Computed values

Ba₃Mn₂O₅ in #71 / PBE+U (remark: another spin order may be lower) / magnetic moment: 9.06 μB/formula unit
CaCdGe in #129 / PBE / magnetic moment: 0.00 μB/formula unit
YSi₂ in #65 / r²SCAN / magnetic moment: 0.00 μB/formula unit
PdNi in #166 / PBEsol / magnetic moment: 0.99 μB/formula unit
Ba₂MgF₆ in #139 / r²SCAN / magnetic moment: 0.00 μB/formula unit
Sr₂Bi₂S₅ in #164 / r²SCAN / magnetic moment: 0.00 μB/formula unit
Sc₂TeSe₂ in #70 / r²SCAN / magnetic moment: 0.00 μB/formula unit
Co₆SnGeC₂ in #123 / PBE (remark: another spin order may be lower) / magnetic moment: 1.76 μB/formula unit
Cu₈Be₁₅Ga₈SnTe₃₂ in #81 / HSEsol / magnetic moment: 0.00 μB/formula unit
Cs₂Br₅F in #99 / r2SCAN+rVV10 / magnetic moment: 0.00 μB/formula unit
Ru₁₁Si₅ in #221 / PBEsol+SOC (remark: another spin order may be lower) / magnetic moment: 3.09 μB/formula unit
CaMn₄C₃ in #123 / r²SCAN (remark: the magnetic order is undecided) / magnetic moment: 8.06 μB/formula unit
BaMg₂RhH₈ in #47 / PBEsol / magnetic moment: 0.00 μB/formula unit
Ba₄Fe₄O₁₁ in #38 / r²SCAN / magnetic moment: 0.00 μB/formula unit
BiVCl₆ in #148 / LDA (remark: another spin order may be lower) / magnetic moment: 2.0 μB/formula unit
NH₄PCl₄ in #12 / r2SCAN+D4 / magnetic moment: 0.00 μB/formula unit
IrNi₆ in #166 / r²SCAN (remark: another spin order may be lower) / magnetic moment: 5.25 μB/formula unit
CoAgCu3 in I4mm / PBEsol (remark: another spin order may be lower) / magnetic moment: 1.60 μB/formula unit
PbCuF₆ in #2 / r2SCAN+U / magnetic moment: 0.00 μB/formula unit
LuCuSe₂ in #156 / PBE / magnetic moment: 0.00 μB/formula unit
LiAgPuO4 in Imma / r²SCAN / magnetic moment: 0.00 μB/formula unit
Cs₂CrCl₄ in #64 / r2SCAN+rVV10 (remark: the magnetic order is undecided) / magnetic moment: 4.00 μB/formula unit
BaMoAsO₆ in #149 / PBEsol / magnetic moment: 0.00 μB/formula unit
TiRhCoCu in #216 / PBEsol (remark: another spin order may be lower) / magnetic moment: 0.51 μB/formula unit
CaGa₂O₄ in #227 / r2SCAN+U / magnetic moment: 0.00 μB/formula unit
AlSb in #166 / PBE / magnetic moment: 0.00 μB/formula unit
Sc₂Ge₃Br₁₂ in #147 / r2SCAN+rVV10 / magnetic moment: 0.00 μB/formula unit
TaBeB in #194 / r²SCAN / magnetic moment: 0.00 μB/formula unit
Na₃Li₃Zn₂NiO₆ in #157 / PBEsol+SOC (remark: another spin order may be lower) / magnetic moment: 2.00 μB/formula unit
AmPd₂ in #227 / r²SCAN / magnetic moment: 7.03 μB/formula unit
Li₂Zn₃Sn₂S₈ in #81 / r²SCAN / magnetic moment: 0.00 μB/formula unit
Li₇TaO₆ in #146 / HSE06 / magnetic moment: 0.00 μB/formula unit